Calculated properties

## NbIrSr2O6 (C2/m, monoclinic), p-type carriers
r²SCAN with spin–orbit coupling results
remark: The undoped crystal's own electrons and holes change the coefficient by 10 μV/K or more up to 10¹⁸ per cm³ at 900 K, and the second set's often at heavier doping and lower temperature too. Those values hang on the gap, and on giving electrons and holes the same relaxation time. r2SCAN usually makes a gap too narrow. HSE06 gives these bands a gap of 2.55 eV
thermoelectric power (TEP) at 600 K with doping of 1e+18 per cubic centimetre: 807 μV/K
thermoelectric power (TEP) at 600 K with doping of 1e+19 per cubic centimetre: 609 μV/K
thermoelectric power (TEP) at 600 K with doping of 1e+20 per cubic centimetre: 411 μV/K
thermoelectric power (TEP) at 600 K with doping of 1e+21 per cubic centimetre: 214 μV/K

## pyrite-type PtP2 (Pa-3), electrons
r²SCAN with spin–orbit coupling results
remark: The undoped crystal's own electrons and holes change the coefficient by 10 μV/K or more up to 10¹⁸ per cm³ at 900 K, and the second set's often at heavier doping and lower temperature too. Those values hang on the gap, and on giving electrons and holes the same relaxation time. r2SCAN usually makes a gap too narrow. HSE06 gives these bands a gap of 1.69 eV
thermoelectric power (TEP) at 600 K with doping of 1e+18 per cubic centimetre: -692 μV/K
thermoelectric power (TEP) at 600 K with doping of 1e+19 per cubic centimetre: -496 μV/K
thermoelectric power (TEP) at 600 K with doping of 1e+20 per cubic centimetre: -312 μV/K
thermoelectric power (TEP) at 600 K with doping of 1e+21 per cubic centimetre: -170 μV/K